Computed values

## tetragonal NiCuO2 (space group I41/amd, no. 141)
r²SCAN+U results
ΔH_f: -0.94 eV per atom

## orthorhombic Th2CrN3 (space group Immm, no. 71)
r2SCAN meta-GGA results
ΔH_f: -1.61 eV per atom

## hexagonal titanium monosilicide (space group P63/mmc, no. 194)
DFT (PBEsol) results
ΔH_f: -0.41 eV per atom
experiment: TiSi (orthorhombic, Pnma): formation enthalpy = -39.2 kcal/mol

## monoclinic ordered Sr0.5Ca0.5I0.5Cl1.5 (space group P21, no. 4)
r²SCAN+rVV10 results
ΔH_f: -2.60 eV per atom

## tetragonal Ag2NaCl3 (space group I4/mmm, no. 139)
r2SCAN meta-GGA results
ΔH_f: -1.13 eV per atom

## hexagonal Hf2NS (space group P63/mmc, no. 194)
r2SCAN meta-GGA results
ΔH_f: -1.65 eV per atom

## trigonal SnPbBeSe3 (space group P3m1, no. 156)
DFT (PBEsol) results
ΔH_f: -0.35 eV per atom

## hexagonal RuNi2CaB2 (space group P6/mmm, no. 191)
r2SCAN meta-GGA results
ΔH_f: -0.39 eV per atom

## tetragonal Ag2LuSi2 (space group I4/mmm, no. 139)
r2SCAN meta-GGA results
ΔH_f: -0.31 eV per atom

## InO(OH) (space group Pmn21)
r²SCAN+rVV10 results
ΔH_f: -1.63 eV per atom

## C15 Zn2Hf (space group Fd-3m, no. 227)
DFT (PBEsol) results
ΔH_f: -0.24 eV per atom

## tetragonal ThPbTe (space group I4/mmm, no. 139)
r²SCAN+rVV10 results
ΔH_f: -1.05 eV per atom

## hexagonal Au2Gd (space group P6/mmm, no. 191)
r2SCAN meta-GGA results
ΔH_f: -0.80 eV per atom

## cubic Rh2YLu (space group Fm-3m, no. 225)
DFT (PBEsol) results
ΔH_f: -0.86 eV per atom

## trigonal Ta4ScC3F (space group P-3m1, no. 164)
r²SCAN+D4 results
ΔH_f: -1.30 eV per atom

## Y2CdGe2 (space group P4/mbm)
r2SCAN meta-GGA results
ΔH_f: -0.82 eV per atom